Simulation summary

Task: estimate the r2SCAN+rVV10 with HSE06 band edges result for a PtCoO$_{2}$(11$\bar{2}$0) contact to BaAgP(10$\bar{1}$0) (remark: this method failed a lab check: a barrier's change between two metals on one substrate).
Answer: Schottky barrier Φ$_{n}$ 0.77 eV and Schottky barrier Φ$_{p}$ -0.04 eV

Task: estimate the r2SCAN+U result for Co2O3 in R-3c.
Answer: E$_{hull}$ 44 meV/atom and mass density 6.49 g/cm³
Measurements on Co2O3 (phase not stated) find a density of 5.18 g/cm³ (288 to 298 K).

Task: estimate the r2SCAN result for YZrPt2 in P21/m.
Answer: Y 4d electron count per atom (filled states) 2.0, centroid of the occupied Y 4d PDOS (E$_{F}$ = 0) -2.51 eV, Zr 4d electron count per atom (filled states) 2.9, centroid of the occupied Zr 4d PDOS (E$_{F}$ = 0) -2.82 eV, Pt 5d electron count per atom (filled states) 8.9 and centroid of the occupied Pt 5d PDOS (E$_{F}$ = 0) -3.71 eV

Q: What does r2SCAN give for BeGeAsP in Cc (remark: without LO-TO splitting)?
A: The highest optical phonon frequency at Γ is 589 cm^-1.

Q: What does r2SCAN+rVV10 give for P$_{2}$Te in C2/m?
A: The density of states at the Fermi level with spin-orbit coupling is 0.34 per eV per atom.

Q: What does PBEsol+DMFT give for tetragonal spinel ZnV$_{2}$O$_{4}$?
A: The calculated E$_{gap}$ is 0.00 eV.

Q: What does r2SCAN give for CdZnGe$_{2}$P$_{4}$ in I$\bar{4}$?
A: The compression modulus is 79 GPa.

Q: What does r2SCAN give for Mg7TiNbO6N3 in P3m1?
A: The calculated E$_{gap}$ is 0.00 eV.